Formula	Symmetry	Method	Result
MgFeRhIr	F-43m	r²SCAN	unscreened plasma energy of the conduction electrons 5.17 eV; lowest plasmon energy 16.83 eV; fraction of incident sunlight absorbed by an opaque specimen 40 %; luminous transmittance of a 10 nm thick film 15 %; average interband dielectric loss factor ε″ over the 800–2500 nm band 20
In2TeCl	Pmmn	r²SCAN+rVV10	unscreened plasma energy of the conduction electrons 3.34 eV; minimum Drude plasma frequency over polarization directions 1.54 eV; lowest plasmon energy 12.67 eV; onset of interband transitions 0.55 eV; fraction of incident sunlight absorbed by an opaque specimen 61 %; luminous transmittance of a 10 nm thick film 40 %
Ca3Al8	Immm	r²SCAN	unscreened plasma energy of the conduction electrons 4.49 eV; minimum Drude plasma frequency over polarization directions 2.47 eV; lowest plasmon energy 13.15 eV; plasmonic quality factor −ε_1/ε_2 at 633 nm 0.02; fraction of incident sunlight absorbed by an opaque specimen 40 %; luminous transmittance of a 10 nm thick film 18 %
Sr4LaIn5	P4/mmm	r²SCAN	unscreened plasma energy of the conduction electrons 4.49 eV; minimum Drude plasma frequency over polarization directions 3.84 eV; lowest plasmon energy 10.12 eV; plasmonic quality factor −ε_1/ε_2 at 633 nm 0.60; fraction of incident sunlight absorbed by an opaque specimen 36 %; luminous transmittance of a 10 nm thick film 33 %
AgIn3Sn2Se8	R3m	r²SCAN+rVV10	unscreened plasma energy of the conduction electrons 2.14 eV; minimum Drude plasma frequency over polarization directions 1.76 eV; lowest plasmon energy 15.47 eV; onset of interband transitions 0.32 eV; fraction of incident sunlight absorbed by an opaque specimen 72 %; luminous transmittance of a 10 nm thick film 59 %
Zr2Ta3Si4	P21/c	r²SCAN	unscreened plasma energy of the conduction electrons 3.32 eV; minimum Drude plasma frequency over polarization directions 3.08 eV; lowest plasmon energy 19.50 eV; fraction of incident sunlight absorbed by an opaque specimen 44 %; luminous transmittance of a 10 nm thick film 26 %; width of the hyperbolic frequency range 0.00 eV
ScMg2Sn3	Cmmm	r²SCAN	unscreened plasma energy of the conduction electrons 6.16 eV; minimum Drude plasma frequency over polarization directions 5.13 eV; lowest plasmon energy 13.46 eV; plasmonic quality factor −ε_1/ε_2 at 633 nm 0.61; fraction of incident sunlight absorbed by an opaque specimen 30 %; luminous transmittance of a 10 nm thick film 21 %
Fe2NiAuN	P4/mmm	r²SCAN	unscreened plasma energy of the conduction electrons 2.33 eV; lowest plasmon energy 10.48 eV; fraction of incident sunlight absorbed by an opaque specimen 48 %; luminous transmittance of a 10 nm thick film 24 %; average interband dielectric loss factor ε″ over the 800–2500 nm band 32
Ni4Pd5	I4/mmm	r²SCAN	unscreened plasma energy of the conduction electrons 5.74 eV; minimum Drude plasma frequency over polarization directions 5.60 eV; plasmonic quality factor −ε_1/ε_2 at 633 nm 0.81; fraction of incident sunlight absorbed by an opaque specimen 27 %; luminous transmittance of a 10 nm thick film 23 %; width of the hyperbolic frequency range 0.00 eV
DyAl3	R-3m	r²SCAN	unscreened plasma energy of the conduction electrons 4.27 eV; lowest plasmon energy 15.04 eV; fraction of incident sunlight absorbed by an opaque specimen 39 %; luminous transmittance of a 10 nm thick film 14 %; width of the hyperbolic frequency range 0.00 eV; average interband dielectric loss factor ε″ over the 800–2500 nm band 35
FeAu2	I4/mmm	r²SCAN	unscreened plasma energy of the conduction electrons 5.47 eV; minimum Drude plasma frequency over polarization directions 3.92 eV; plasmonic quality factor −ε_1/ε_2 at 633 nm 0.58; fraction of incident sunlight absorbed by an opaque specimen 31 %; luminous transmittance of a 10 nm thick film 24 %; width of the hyperbolic frequency range 0.00 eV
Sc3NiZn2	P4/mmm	r²SCAN	unscreened plasma energy of the conduction electrons 4.80 eV; minimum Drude plasma frequency over polarization directions 4.48 eV; lowest plasmon energy 13.33 eV; fraction of incident sunlight absorbed by an opaque specimen 46 %; luminous transmittance of a 10 nm thick film 36 %; width of the hyperbolic frequency range 0.00 eV